When Ba2SrGa2Si2 [Immm] is calculated with r²SCAN, the closest Ga–Ga contact distance is 2.43 Å, the nearest-neighbour bond length d(Ga–Si) is 2.50 Å, the nearest-neighbour bond length d(Ba–Si) is 3.40 Å and the nearest-neighbour bond length d(Sr–Ga) is 3.46 Å.